First-principles data

Formula & Symmetry & Functional & Remark & Result \\
\hline
Ni4Pt2Ga & P1 & DFT-r2SCAN & - & unit cell volume (Z = 2) 174.7 Å³ \\
Ba2SnTeS6 & Pmn2_1 & DFT-PBEsol & - & unit cell volume (Z = 2) 509.4 Å³ \\
CaF2 & P4_2/mnm & PET-MAD-S 1.6 (machine-learned potential) & - & unit cell volume (6 atoms) 95.51 Å³; volume per atom 15.92 Å³ \\
Al2PAs & P4/mmm & DFT-PBEsol & - & unit cell volume 68.09 Å³; number of formula units Z 1 \\
TlGe3TaO9 & P-6c2 & r2SCAN+rVV10 & - & unit cell volume (28 atoms) 432.3 Å³ \\
Na8SnO6 & R-3 & r2SCAN+rVV10 & - & unit cell volume (hexagonal axes, Z = 3) 561.1 Å³ \\
wurtzite ZnO & P6_3mc & CHGNet 0.3.0 (machine-learned potential) & - & unit cell volume (Z = 2) 49.60 Å³ \\
Zn2B2SiO7 & P-42_1m & DFT-r2SCAN & - & unit cell volume (24 atoms) 215.1 Å³ \\
TiPd6Al2 & C2/m & DFT-r2SCAN & - & unit cell volume 265.9 Å³; number of atoms in the cell 18 \\
Sr2RuSnO6 & P4/mmm & DFT-PBE & - & unit cell volume 131.8 Å³; number of formula units Z 1 \\
Li3Ag2HgAt6 & P31m & PET-MAD-S 1.6 (machine-learned potential) & - & unit cell volume 468.0 Å³; number of formula units Z 1 \\
Y5La3Sb8 & R-3m & DFT-PBEsol & - & unit cell volume (hexagonal axes) 1462 Å³; number of formula units Z 3 \\
Cd8SSeTe6 & Pmm2 & Stillinger-Weber (force field) & - & unit cell volume (16 atoms) 510.1 Å³ \\
L21 TiCu2In & - & PET-OMAD-S (machine-learned potential) & - & unit cell volume 234.1 Å³; number of atoms in the cell 16 \\
Nb2V2Si4As3P & I4mm & DFT-PBEsol & - & unit cell volume 352.4 Å³; number of formula units Z 2 \\
TaVB3 & Cmcm & PET-MAD-S 1.6 (machine-learned potential) & - & unit cell volume 181.5 Å³; number of atoms in the cell 20 \\
Hf3NbN4 & Cmmm & DFT-PBEsol & - & unit cell volume (16 atoms) 179.1 Å³; volume per atom 11.19 Å³ \\
zincblende SnGe & - & PW91 & - & unit cell volume 243.8 Å³; number of atoms in the cell 8 \\
Lu5In3 & P6_3/mcm & vdW-DF2 & - & unit cell volume (Z = 2) 459.8 Å³ \\
AlSb & R-3m & DFT-PBEsol & - & unit cell volume (hexagonal axes) 132.9 Å³; number of atoms in the cell 6 \\
GdN & Fm-3m & B3LYP & - & unit cell volume (Z = 4) 126.8 Å³ \\
MgCd3SeTe3 & R3m & DFT (LDA) & - & unit cell volume (hexagonal axes) 753.9 Å³; number of formula units Z 3; volume per atom 31.41 Å³ \\
CaCu5-type LaNi5 & - & DFT-r2SCAN & - & unit cell volume 83.88 Å³; number of formula units Z 1 \\
PtNi7 & C2/m & EAM (force field) & - & unit cell volume 177.5 Å³; number of atoms in the cell 16 \\
Co4Ni2Pd3 & Immm & MACE-MPA-0 (machine-learned potential) & - & unit cell volume (18 atoms) 228.2 Å³ \\
Sr2CoAl2O6 & C2/m & DFT-PBEsol & - & unit cell volume 289.3 Å³; number of atoms in the cell 22 \\
NaLiO & F-43m & MACE-MPA-0+D3(BJ) (machine-learned potential) & - & unit cell volume 133.8 Å³; number of atoms in the cell 12 \\
Ag2In8SbAs6Te3 & C2 & DFT-r2SCAN & - & unit cell volume 1219 Å³; number of formula units Z 2; volume per atom 30.47 Å³ \\
Ga2Al3P4As & Cm & DFT-PBEsol & - & unit cell volume (20 atoms) 415.7 Å³ \\
Ti2TaAl3 & Pmmm & EAM (force field) & doubtful: it relaxed to a cell whose proportions differ from the given one's by over 8% & unit cell volume (6 atoms) 105.8 Å³; volume per atom 17.63 Å³ \\
Ga2AlAs3 & P3m1 & GFN1-xTB (tight binding) & - & unit cell volume (Z = 1) 139.3 Å³; volume per atom 23.21 Å³ \\
Cr2Se2ClI & Pmm2 & rev-vdW-DF2 & - & unit cell volume (6 atoms) 144.8 Å³ \\